Measurements on CeFe4Sb12 (Im-3) find a Sommerfeld coefficient of 63.8 mJ/(mol K²) (filled skutterudite). According to r2SCAN+DMFT at 600 K with a fixed double counting and no 4f levels on trivalent Ce, paramagnetic, CeFe4Sb12 [Im-3] has an energy gap from paramagnetic DMFT of 0.0 eV, a DMFT local moment μ_loc (instantaneous) of 1.646 Bohr magnetons, a DMFT mass renormalization of 1.46, a long-time local moment from DMFT of 0.36 Bohr magnetons and a DMFT electronic specific heat coefficient per formula unit of 44.4 mJ/(mol K²).